First-principles data

TM run on Mo3N [P6322] finished: density of states N(E) averaged over approximately EF ± 0.2 eV = 0.680 states/eV per atom
r²SCAN run on YCu4In [F-43m] finished: B0 = 116 GPa